Calculated properties

| Crystal | Symmetry | Method | Result |
|---|---|---|---|
| MnBa₂Te₃ | #62 | r²SCAN | conventional cell volume 892.1 Å³; number of formula units Z 4; volume per atom 37.17 Å³ |
| TiTl₃Cl₆ | #14 | r2SCAN+U+rVV10 | conventional cell volume 567.4 Å³; number of atoms in the cell 20 |
| CuRh₃Ca₂ | #166 | PBEsol | conventional cell volume (hexagonal axes, Z = 3) 304.0 Å³ |
| SnSrLi₂TeSe₃ | #8 | LDA | conventional cell volume (Z = 2) 403.5 Å³; volume per atom 25.22 Å³ |
| ZnCdGe₂P₄ | #82 | PBEsol | cell volume V 334.2 Å³; number of atoms in the cell 16; volume per atom 20.89 Å³ |
| BiAgFr₂Br₂Cl₄ | #139 | r2SCAN+D4 | unit cell volume (20 atoms) 663.3 Å³ |
| Se₂F | #1 | r2SCAN+rVV10 | unit-cell volume 132.5 Å³; number of atoms in the cell 6 |
| HgAsOSe | C2 | LDA | unit-cell volume 311.0 Å³; number of formula units Z 4 |